compound & space group & method & result \\
\hline
cubic strontium ferrate(IV) & - & SOGGA & lowest ω$_{opt}$(Γ) (< 0 if imaginary) 167.2 1/cm \\
Cm$_{2}$SeF$_{4}$ & R-3m & r²SCAN & ΔE to next VB (same spin) 0.00 eV \\
Sr2Se3 & I41md & PET-OMat-S (machine-learned potential) & lowest ω$_{opt}$(Γ) (< 0 if imaginary) 24.80 1/cm \\
RbBiSe2 & R-3m & r2SCAN+rVV10 & bulk elastic modulus 38 GPa \\
La2Pd4GeAs3 & P-4m2 & r²SCAN & electric field gradient V$_{zz}$ at La -2.14 ×10²¹ V/m²; EFG asymmetry (La) 0.20; magnitude of e²qQ/h at the La site 10.7 MHz; highest La NQR frequency 2.28 MHz; electric field gradient V$_{zz}$ at Ge -11.1 ×10²¹ V/m²; EFG asymmetry (Ge) 0.00 \\
W(PO$_{4}$)$_{2}$ & P-3m1 & r2SCAN+rVV10 & Pugh's ductility index (B/G) 1.33; P-wave velocity V$_{P}$ 6.11 km s⁻¹; transverse speed of sound 3.74 km s⁻¹; mean sound speed 4.13 km s⁻¹; Debye characteristic temperature 541 K; lower limit of lattice thermal conductivity 1.5 W/m·K \\
Gd$_{2}$HfO$_{5}$ & Cmcm & r²SCAN & absolute local spin moment on Gd including SOC 6.79 Bohr magnetons \\
Ba2InBiAs & P21/m & r2SCAN+rVV10 & 4p-projected local density of states at the Fermi level per eV per arsenic atom 0.24 \\